Calculated properties

| compound | space group | system | experiment | functional | remark | result |
|---|---|---|---|---|---|---|
| monocalcium gallate (CaGa2O4) | P21, No. 4 | - | CaGa2O4 (phase not stated): static permittivity 10.6 (ceramic, at microwave frequency, sintered at 1275 C) | r2SCAN+rVV10 | - | ε(0) 9 |
| elemental magnesium (Mg) | R-3m, No. 166 | - | - | r²SCAN | - | CIELAB lightness 97; CIELAB red-green coordinate a* 0.00; CIELAB b* 0.00; colour coordinate C* (CIELAB) 0.00 |
| GaInO6Te | P-31c, No. 163 | evaluated at temperature T = 600 K | - | r²SCAN | - | cubic-to-harmonic force ratio in percent at classical thermal displacements 18; percentage of the inverse lifetime of heat-carrying phonons due to four-phonon collisions 7; percentage of κ_lat carried by phonon coherences 8 |
| bilayer CoBr2 | - | - | - | r2SCAN+rVV10 | - | work of separation 0.214 J m⁻²; in-plane interlayer spring constant per unit area (k∥) 10.3 GPa/nm; vertical gap between the layers' outermost atomic centres 3.25 Å |
| LiSbSe2 | I41/amd, No. 141 | - | - | r2SCAN+rVV10 | - | crystallographic density Dx 5.24 g/cm³; E_compound − E_competing phases 2 meV atom⁻¹; cohesive energy 3.17 eV/atom; total density of states (TDOS) at EF 0.03 per eV per atom |
| HfZr2Cu3Al3 | Amm2 | - | - | r²SCAN | - | average partial charge on hafnium by Bader partitioning 1.45 e; average partial charge on zirconium by Bader partitioning 1.45 e; average partial charge on copper by Bader partitioning -2.29 e; average partial charge on aluminum by Bader partitioning 0.84 e |
| ZrSeS/WSi2N4 van der Waals heterostructure | - | - | - | HSE06 with r2SCAN's spin-orbit shift | - | theoretical Eg(bottom layer) 2.73 eV; theoretical Eg(top layer) 1.38 eV |
| Li3ClF2 | Immm | - | - | r2SCAN shifted to the HSE06 gap | - | refractive index na at 589 nm 1.57; index of refraction along b at a wavelength of 589 nm 1.56; index of refraction along c at a wavelength of 589 nm 1.54 |
| I41/amd Mo2N(001) on P-3m1 Mg3Sb2(10-11) | - | - | - | r2SCAN+rVV10 with HSE06 band edges | this method failed a lab check: a barrier's change between two metals on one substrate | n-type SBH -0.02 eV; p-type SBH 0.53 eV |
| CaP4Zn5 | P-3m1, No. 164 | - | - | DFT-LDA | - | V/N 17 Å3/atom |
| BiLa3NSe | P21/m, No. 11 | - | - | r2SCAN+rVV10 | - | principal EFG component Vzz at the Bi site 24.9 ×10²¹ V/m²; asymmetry parameter η of the Bi EFG tensor 0.13; Bi NQCC (absolute value) 254 MHz; highest Bi NQR frequency 42.3 MHz; principal EFG component Vzz at the N site -1.17 ×10²¹ V/m²; asymmetry parameter η of the N EFG tensor 0.10 |
| Na2RuCl6 | P21/c | - | - | r²SCAN | - | electron DOS effective mass 19 m_0; effective density of states at the conduction band edge at 300 K 2e+21 per cm³; separation between the lowest conduction band and the next one of the same spin 0.00 eV; effective mass of holes 9.2 m_0; mdh* 9.0 m_0; effective density of states in the valence band at 300 K 6.8e+20 per cm³ |